rhombohedral As1 Ba2 Br1 [R-3m]; r2SCAN+rVV10 shifted to the HSE06 gap; calculated onset above band gap: 0.01 eV; onset of direct absorption at 10 per μm: 2.47 eV; direct absorption at 589 nm: 7.1 per μm; efficiency of an ideal solar cell 0.5 μm thick by direct absorption: 26.8 %
orthorhombic Co1 Mn1 Ni14 [Amm2], -2.4% [010] uniaxial strain; r²SCAN; longest distance from Co to its first shell of neighbours: 2.493 Å; mean transverse strain: 0.650 %
a-Zr0.73La0.21Ti0.06O1.895; r2SCAN+rVV10 (remark: a learned potential made the glass); Cahill-Pohl minimum thermal conductivity at 300 K: 0.99 W/(m K); Cahill-Pohl minimum thermal conductivity at high temperature: 1.1 W/(m K); longitudinal speed of sound: 5.66 km/s; transverse speed of sound: 2.90 km/s
trigonal Ba2 S3 Sr1 [P-3m1]; PET-OMAD-S (machine-learned potential) (remark: without LO-TO splitting); top optical phonon: 243 cm⁻¹
a-In0.05Ge0.23Te0.72; r2SCAN+rVV10 (remark: a learned potential made the glass; its conductivities tend to be high); Cahill-Pohl minimum thermal conductivity at 300 K: 0.23 W/(m K); Cahill-Pohl minimum thermal conductivity at high temperature: 0.24 W/(m K); longitudinal speed of sound: 2.19 km/s; transverse speed of sound: 1.18 km/s
tetragonal Ca2 Ga3 Ni1 Pt4 [P-4m2]; r²SCAN; volume: 18.0 Å³ per atom
orthorhombic Co1 Ge1 Y2 [Amm2]; PET-OMat-S (machine-learned potential); lowest optical phonon at the zone centre (negative if imaginary): 111.1 cm⁻¹
orthorhombic Ca1 N4 Zn1 Zr2 [Cmcm], at T = 300 K; r²SCAN; frequency below which heat is carried (50%): 106 cm-1; frequency below which heat is carried (90%): 341 cm-1
MgCd2ZnTe4 [Pmm2]; PBEsol (remark: doubtful); mean electronic relative permittivity: 8.006; long-wavelength refractive index (mean over directions): 2.829
double perovskite Ba2YBiO6 [Fm-3m]; r²SCAN; nearest neighbours (Bi–O): 2.09 Å; nearest neighbours (Y–O): 2.21 Å; nearest neighbours (Ba–O): 3.04 Å
tetragonal C1 Si1 [P4_2/mnm]; HSE06; calculated band gap: 2.95 eV [observed: C1 Si1 (4H, P63mc): band gap = 3.2 eV (298 K)]
tetragonal In1 Na1 Te2 [I4/mcm]; r2SCAN+rVV10; quadrupole coupling size (In): 35.7 MHz; highest NQR line (In): 5.96 MHz; field gradient Vzz (Te): -34.4 ×10²¹ V/m²; field gradient's asymmetry (Te): 0.30